DFT results

Q: What does PET-OMAD-S (machine-learned potential) give for NaCu2PSeS3 (Cm)?
A: The unit cell volume (16 atoms) is 306.8 Å³.

Task: estimate the DFT (r2SCAN) result for Au3 C4 Ta8 (P-3m1).
Answer: unit cell volume (Z = 1) 219.0 Å³ and volume per atom 14.60 Å³

Q: What does PET-OMAD-S (machine-learned potential) give for In2 Te5 (I4/m)?
A: The unit cell volume is 464.1 Å³, the number of formula units Z is 2 and the volume per atom is 33.15 Å³.

Q: What does hybrid DFT (HSE06) give for GaCrRh2O6 (C2/c)?
A: The unit cell volume is 804.0 Å³, the number of formula units Z is 8 and the volume per atom is 10.05 Å³.

Q: What does r2SCAN+rVV10 give for Br8 Na2 Np1 Sr1 (P2/m)?
A: The unit cell volume is 401.5 Å³ and the number of atoms in the cell is 12.

Task: estimate the r2SCAN+SOC result for F1 Lu2 N1 Se1 (C2/m).
Answer: unit cell volume 346.7 Å³ and number of formula units Z 4

Q: What does HISS give for Ca1 S2 Sn1 (P4/mmm)?
A: The unit cell volume is 95.19 Å³, the number of atoms in the cell is 4 and the volume per atom is 23.80 Å³.

Q: What does DFT (r2SCAN) give for Be2 F17 H4 Li2 Lu3 N1 Na1 (R3)?
A: The unit cell volume (hexagonal axes, 90 atoms) is 981.9 Å³ and the volume per atom is 10.91 Å³.

Task: estimate the vdW-DF-cx result for Nb2RuNiSi2 (R-3m).
Answer: unit cell volume (hexagonal axes, Z = 3) 292.5 Å³

Q: What does DFT (r2SCAN) give for Hf1 Sc1 Zr1 (Cmcm)?
A: The unit cell volume is 280.1 Å³, the number of atoms in the cell is 12 and the volume per atom is 23.34 Å³.

Task: estimate the DFT (r2SCAN) result for Al2 Ca5 (Ibam).
Answer: unit cell volume (Z = 4) 896.0 Å³ and volume per atom 32.00 Å³

Task: estimate the DFT (PBEsol) result for SrGeTe2 (R-3m).
Answer: unit cell volume (hexagonal axes) 372.0 Å³ and number of formula units Z 3

Task: estimate the DFT (r2SCAN) result for As1 Fe1 Te1 (P21).
Answer: unit cell volume 215.9 Å³ and number of atoms in the cell 12

Q: What does DFT (PBEsol) give for Hg3 In1 S4 (I-42m)?
A: The unit cell volume (16 atoms) is 418.4 Å³.

Task: estimate the SevenNet-0 (machine-learned potential) result for Cd2 Se1 Te1 (R-3m).
Answer: unit cell volume (hexagonal axes) 316.2 Å³ and number of formula units Z 3

Task: estimate the PET-OMat-S+D3(BJ) (machine-learned potential) result for S1 Sb2 Se1 Te1 (C2/m).
Answer: unit cell volume (Z = 4) 548.5 Å³

Task: estimate the r2SCAN+rVV10 result for Ca1 S2 Se2 Y2 (Pnma).
Answer: unit cell volume (Z = 4) 697.2 Å³

Q: What does DFT (PBEsol) give for CdIn4P4Se (R3m)?
A: The unit cell volume (hexagonal axes, Z = 3) is 776.8 Å³.

Q: What does PET-OMat-S (machine-learned potential) give for Ag1 Pt4 (R-3m)?
A: The unit cell volume (hexagonal axes) is 238.5 Å³ and the number of formula units Z is 3.

Q: What does DFT (r2SCAN) give for Ca1 Pd4 Si2 (P42/mnm)?
A: The unit cell volume (14 atoms) is 228.6 Å³.

Task: estimate the DFT (r2SCAN) result for YC2 (C2/m).
Answer: unit cell volume (12 atoms) 158.4 Å³

Task: estimate the hybrid DFT (HSE06) result for HfTi2Cu2NiAl3 (Amm2).
Answer: unit cell volume 269.5 Å³ and number of atoms in the cell 18

Task: estimate the DFT (PBEsol) result for Cu9InSn2 (P-6m2).
Answer: unit cell volume (12 atoms) 177.7 Å³

Q: What does hybrid DFT (HSE06) give for Y2RuCo3 (R-3m)?
A: The unit cell volume (hexagonal axes) is 307.1 Å³ and the number of atoms in the cell is 18.

Task: estimate the DFT (r2SCAN) result for Co1 La4 Ni3 (Pmm2).
Answer: unit cell volume 181.4 Å³, number of atoms in the cell 8 and volume per atom 22.67 Å³

Q: What does DFT (PBEsol) give for orthorhombic perovskite CaZrO3?
A: The unit cell volume is 254.2 Å³ and the number of atoms in the cell is 20.

Q: What does MACE-MPA-0 (machine-learned potential) give for TaNbC2 (P-3m1)?
A: The unit cell volume is 47.14 Å³, the number of formula units Z is 1 and the volume per atom is 11.79 Å³.

Q: What does r2SCAN+rVV10 give for C15H17Br2FeN2O3 (P-1)?
A: The unit cell volume is 819.2 Å³ and the number of atoms in the cell is 80.

Task: estimate the DFT (r2SCAN) result for Ca1 Dy3 Mn4 Si4 (P4mm).
Answer: unit cell volume 233.4 Å³ and number of atoms in the cell 12

Q: What does DFT (r2SCAN) give for cubic double perovskite Ba2CaOsO6?
A: The unit cell volume (Z = 4) is 585.2 Å³.

Task: estimate the MACE-MPA-0 (machine-learned potential) result for Ta (Fm-3m).
Answer: unit cell volume 74.45 Å³ and number of atoms in the cell 4

Task: estimate the rev-vdW-DF2 result for In1 Pt1 Ti6 (Pm-3).
Answer: unit cell volume (8 atoms) 133.5 Å³